## orthorhombic NiMn2O4 (nickel manganese oxide) (space group Imma, No. 74)
r²SCAN+U results
effective density of valence states at 300 K: 1.2e+20 per cm³
distance to the next valence band of its spin: 0.15 eV
distance to the valence top of the other spin: 0.17 eV